| compound | symmetry | theory | magnetic moment per atom [μB per atom] |
|---|---|---|---|
| ordered LaCr2Si0.5Ge1.5C | I4mm | MN15-L | 0.8 |